Simulation summary

compound; space group; method; remark; enthalpy of formation [eV atom⁻¹]
La2Fe2CSi2; C2/m, monoclinic; r2SCAN; -; -0.51
SrMoNiP2; I-4m2, tetragonal; TM; doubtful: it includes the strain energy of another functional's geometry; -0.77
YAsO; Imm2; r2SCAN; -; -2.55
Y3Zr7Ir4; C2/m, monoclinic; r2SCAN; -; -0.62
Ti2NbGe; P4/mmm, tetragonal; r2SCAN; -; -0.44
Y4NS3; I4/mmm, tetragonal; PBEsol; -; -1.99
Mg2PtAg; P4/mmm, tetragonal; WC; -; -0.57
C10H8Cl2CuN2; P-1, triclinic; r2SCAN+rVV10; -; -0.12
GdTeSe2O; P4/nmm; PBEsol; -; -1.57
ordered BaAs1.5P1.5; Cm, monoclinic; RPA@r2SCAN; -; -0.74
TmIr4B4; P4_2/n, tetragonal; r2SCAN; -; -0.61
Ni4Pt5; I4/mmm, tetragonal; r2SCAN; -; -0.09
BiGaTiS5; Pna2_1, orthorhombic; r2SCAN+rVV10; -; -0.90
Ni5P4; P6_3mc, hexagonal; r2SCAN; -; -0.50
TiNb5C4; C2/m, monoclinic; r2SCAN; -; -0.66
CaAg2GeS4; I222, orthorhombic; PBEsol+D3(BJ); doubtful: it includes the strain energy of another functional's geometry; -0.75